Simulation summary

compound  functional  remark  result
37Al2O3-50.7MgO-12.3SiO2 glass (mol%)  r2SCAN with HSE06's shift  a learned potential made the glass  calculated Tauc band gap 5.175 eV; index of refraction (n) for 633 nm light 1.653
42.9Bi2O3-57.1BaO glass (mol%)  r2SCAN with HSE06's shift  a learned potential made the glass  calculated Tauc band gap 3.176 eV; index of refraction (n) for 633 nm light 2.107
Ge26P14Si7Te53 glass  r2SCAN with HSE06's shift  a learned potential made the glass; this method failed a lab check: Tauc gap, between like materials  calculated Tauc band gap 0.553 eV
amorphous Si91Mg9 oxynitride with 60% N  r2SCAN with HSE06's shift  a learned potential made the glass  calculated Tauc band gap 4.960 eV; index of refraction (n) for 633 nm light 1.838
Hf0.53Zr0.47O1.634N0.244 glass  r2SCAN with HSE06's shift  a learned potential made the glass  calculated Tauc band gap 3.953 eV; index of refraction (n) for 633 nm light 2.249
Ge29Sb14Se57 glass  r2SCAN with HSE06's shift  a learned potential made the glass; this method failed a lab check: Tauc gap, between like materials  calculated Tauc band gap 1.188 eV
56.2Al2O3-43.8GeO2 glass (mol%)  r2SCAN with HSE06's shift  a learned potential made the glass  calculated Tauc band gap 4.776 eV; index of refraction (n) for 633 nm light 1.708
As28Sb6Te52Se14 glass  r2SCAN with HSE06's shift  a learned potential made the glass; this method failed a lab check: Tauc gap, between like materials  calculated Tauc band gap 0.918 eV
Si0.84Ca0.16O0.379N0.974 glass  r2SCAN with HSE06's shift  a learned potential made the glass  calculated Tauc band gap 4.705 eV; index of refraction (n) for 633 nm light 1.896
53SiO2-31ZnO-16ZrO2 glass (mol%)  r2SCAN with HSE06's shift  a learned potential made the glass  calculated Tauc band gap 5.336 eV; index of refraction (n) for 633 nm light 1.704
Hf0.58Al0.42O0.914N0.584 glass  r2SCAN with HSE06's shift  a learned potential made the glass  calculated Tauc band gap 3.781 eV; index of refraction (n) for 633 nm light 2.224
amorphous Si66Al22Ca12 oxynitride with 42% N  r2SCAN with HSE06's shift  a learned potential made the glass  calculated Tauc band gap 5.25 eV; index of refraction (n) for 633 nm light 1.776
Al0.76Ba0.12Sr0.12O0.824N0.37 glass  r2SCAN with HSE06's shift  a learned potential made the glass  calculated Tauc band gap 4.115 eV; index of refraction (n) for 633 nm light 1.833
Ge36Se32Te32 glass  r2SCAN with HSE06's shift  a learned potential made the glass; this method failed a lab check: Tauc gap, between like materials  calculated Tauc band gap 0.845 eV
69.5Ta2O5-20.3ZrO2-10.2TiO2 glass (mol%)  r2SCAN with HSE06's shift  a learned potential made the glass  calculated Tauc band gap 4.670 eV; index of refraction (n) for 633 nm light 2.082
50.4Nb2O5-49.6HfO2 glass (mol%)  r2SCAN with HSE06's shift  a learned potential made the glass  calculated Tauc band gap 4.247 eV; index of refraction (n) for 633 nm light 2.176
amorphous Ge68Ti15Zr12Ta5 oxide  r2SCAN with HSE06's shift  a learned potential made the glass  calculated Tauc band gap 4.888 eV; index of refraction (n) for 633 nm light 1.790
91.3SiO2-8.7Al2O3 glass (mol%)  r2SCAN with HSE06's shift  a learned potential made the glass  calculated Tauc band gap 7.084 eV; index of refraction (n) for 633 nm light 1.489
amorphous Zr79Si21 oxide  r2SCAN with HSE06's shift  a learned potential made the glass  calculated Tauc band gap 5.328 eV; index of refraction (n) for 633 nm light 2.062
67.5HfO2-21.2Sc2O3-11.3La2O3 glass (mol%)  r2SCAN with HSE06's shift  a learned potential made the glass  calculated Tauc band gap 5.398 eV; index of refraction (n) for 633 nm light 2.085
94Ta2O5-6Ga2O3 glass (mol%)  r2SCAN with HSE06's shift  a learned potential made the glass  calculated Tauc band gap 4.605 eV; index of refraction (n) for 633 nm light 2.064
50.4Al2O3-49.6GeO2 glass (mol%)  r2SCAN with HSE06's shift  a learned potential made the glass  calculated Tauc band gap 4.695 eV; index of refraction (n) for 633 nm light 1.733
40TiO2-17.3Nb2O5-16Ta2O5-26.7HfO2 glass (mol%)  r2SCAN with HSE06's shift  a learned potential made the glass  calculated Tauc band gap 4.30 eV; index of refraction (n) for 633 nm light 2.200
83.7SiO2-7B2O3-5.2Al2O3-4.1Y2O3 glass (mol%)  r2SCAN with HSE06's shift  a learned potential made the glass  calculated Tauc band gap 6.840 eV; index of refraction (n) for 633 nm light 1.512